Computed values

Task: estimate the DFT-PBE result for AlB2-type hafnium diboride (uniaxially strained by -2.4% along [0001], zero transverse strain).
Answer: density of electronic states g(E) within roughly 0.2 eV on either side of the Fermi level 0.105 states/eV per atom, E(ε) − E(0) 8.816 meV per atom and uniaxial stress (tension positive) -11.66 GPa

Q: What does r2SCAN+rVV10 give for Ra2Ba3Br10 [Amm2]?
A: The formation energy from the elements is -2.52 eV atom⁻¹.